ScRuFe$_{2}$C (P4/mmm), neutral V$_\text{Fe}$ center, 30-atom cell, from the pure elements
functional: hybrid DFT (HSE06)
remark: doubtful: it includes the strain energy of another functional's geometry
formation energy: 0.9 eV

ZnWO$_{4}$ (P2/c), neutral V$_\text{O}$ center, site 4g at 0.28 0.39 0.06, O-rich
functional: DFT (r2SCAN)
formation energy: 5.2 eV

Ba$_{2}$Ag$_{6}$As$_{5}$ (I4/mmm), neutral V$_\text{Ba}$ center, 26-atom cell, from the pure elements
functional: r2SCAN+SOC
remark: doubtful: it includes the strain energy of another functional's geometry
formation energy: 3.8 eV

NiAg$_{2}$Al$_{3}$ (P$\bar{6}$m2), neutral Al$_\text{i}$ center, 24-atom cell, from the pure elements
functional: DFT (r2SCAN)
formation energy: 1.5 eV